Simulation summary

Ba2CoZnO2Se2 (P3m1)
functional: r²SCAN
remark: not the ground state; without LO-TO splitting
top optical phonon: 620 cm-1

AuAsTe (Pca21), sheet, 2 ML
functional: rVV10
cleavage energy: 0.50 J/m2